Computed values

r²SCAN+rVV10 run on SeS2 (No. 5) finished: elastic constant (C44) = 16.5 GPa, elastic constant (C55) = 11.8 GPa, elastic constant (C66) = 5.7 GPa, elastic constant (C15) = -3.8 GPa, elastic constant (C25) = 5.8 GPa, elastic constant (C35) = -2.8 GPa
r²SCAN+rVV10 run on Tl2SnCl6 (No. 225) finished: elastic constant (C11) = 33.1 GPa, elastic constant (C12) = 17.8 GPa, elastic constant (C44) = 15.3 GPa